Q: What does HSE give for CaYCuS3 (space group Cmcm)?
A: The unit cell volume (Z = 4) is 493.2 Å³ and the volume per atom is 20.55 Å³.

Q: What does HSE give for KAgZn3S3O (space group Cm)?
A: The unit cell volume (Z = 2) is 362.6 Å³.